## Al1 Ca1 Gd2 Mg1 N1 O11 Si3 [F222, No. 22]
DFT (r2SCAN) results
unit cell volume: 3507 Å³
number of atoms in the cell: 320
volume per atom: 10.96 Å³

## Ni3 Sb1 [P63/mmc, No. 194]
DFT (PBEsol) results
unit cell volume: 99.46 Å³
number of formula units Z: 2
volume per atom: 12.43 Å³

## LuAlTa2O8 [P2]
MACE-MPA-0 (machine-learned potential) results
unit cell volume: 138.6 Å³
number of formula units Z: 1

## Ca1 O6 Sr1 Ti2 [P4mm, No. 99]
DFT (PBE) results
unit cell volume: 121.8 Å³
number of atoms in the cell: 10